Simulation summary

HgCd₂S₃ (Cc), n-type conduction; r2SCAN with spin–orbit coupling; Seebeck coefficient α for a doping density of 1e+18/cm³ at 300 K -222 uV/K; Seebeck coefficient α for a doping density of 1e+19/cm³ at 300 K -77 uV/K; Seebeck coefficient α for a doping density of 1e+20/cm³ at 300 K -23 uV/K
hexagonal BN (0001) on monoclinic TiS₃ (001); r2SCAN+rVV10; work of separation per unit area 0.34 J m⁻²; minimum interfacial distance 3.37 angstrom; interface dipole potential -0.11 eV
Li₃Sr₂C₆O₆N₆F (P6₃/m), evaluated at temperature T = 300 K; r²SCAN; frequency at 50% cumulative lattice thermal conductivity for 100 nm grains 72 1/cm; frequency at 90% cumulative lattice thermal conductivity for 100 nm grains 179 1/cm
CuBeGaSe₃ (Cm), F on the Se site (F_Se), Wyckoff position 2a (0.49, 0, 0.73); r2SCAN with HSE06 band edges (remark: further charges may be stable); zero-phonon line (ZPL) for electron capture at q = +1 1.03 eV; structural relaxation energy after a defect of charge +1 captures an electron 0.94 eV; ⟨ħω⟩ (e⁻ capture, initial q = +1) 26 meV; lower-bound Huang-Rhys factor for capture of an electron by the defect with charge +1 35.3; classical barrier for electron capture by multiphonon emission at a center of charge +1 0.00 eV
Cd₅ZnS₂Te₄ (Cm); PBEsol; ΔHf -0.44 eV/atom
Sr₂Ca₄Bi₃F₂ (I4/mmm); r2SCAN+rVV10; imaginary part of the interband dielectric function at 3 eV 7.8; imaginary part of the interband dielectric function at 5 eV 9.1
Ca₆Bi₂AsP (P2₁/c), O on the As site (O_As), at the defect's most favorable μ limit; r2SCAN+rVV10 with HSE06 band edges; energy of formation for net charge +1 with the electron chemical potential at the VBM 0.62 eV; energy of formation for net charge 0 with the electron chemical potential at the VBM 1.98 eV
HfPtSb (F4̄3m); G0W0@r2SCAN; τe at 2 eV (G₀W₀) 2.2 fs; electron IMFP at 2 eV (G0W0) 0.9 nm; electron IMFP at 5 eV (G0W0) 0.8 nm; hot-hole lifetime at 2 eV (G0W0) 16.4 fs; G0W0 hole inelastic mean free path at 2 eV 7.1 nm
Mg3BeAl8O16 (P63mc); r²SCAN; K/G 1.71; longitudinal wave velocity 10.1 km/s; transverse sound velocity 5.76 km/s; mean sound velocity vm 6.40 km/s; Debye characteristic temperature 912 K; κph,min 2.7 W/(m K)
SrAgZnF₆ (C2/c); HSE06; high-frequency dielectric constant 2.32; index of refraction (n) 1.52; n_max − n_min 0.145; electronic zero-frequency reflectivity R(0) 0.043; high-frequency polarizability α∞ 10.1 Å³ per formula unit
ordered W₀.₅Mo₀.₅S₂ (Pmmn), temperature: 300; r2SCAN+rVV10; r2SCAN-BTE phonon thermal conductivity at 300 K, maximised over all directions 99.77 W/(m K); κL (avg., isotopically pure, 300 K, r2SCAN-BTE) 66.09 W/(m K); four-phonon (4ph) share of scattering among the phonons responsible for heat transport at 300 K from the Peierls–Boltzmann equation in r2SCAN 2.3 %; phonon mean free path at which the normalized cumulative κL reaches 0.5 (BTE with r2SCAN, T = 300 K) 184.7 nm; lattice thermal conductivity along the a axis at 300 K from the Boltzmann transport equation with r2SCAN 2.96 W/(m K); b-axis κl at T = 300 K obtained by solving the BTE with the r²SCAN functional 99.77 W/(m K)
BaMgCrF₇ (P2₁/c); r2SCAN+U; electron occupation of the 5p subshell per barium atom 6.0; Ba 5p-band center vs. VBM (occupied states) -10.00 eV; electron occupation of the 3d subshell per chromium atom 3.9; Cr 3d-band center vs. VBM (occupied states) -1.97 eV; electron occupation of the 2p subshell per fluorine atom 5.7; F 2p-band center vs. VBM (occupied states) -3.38 eV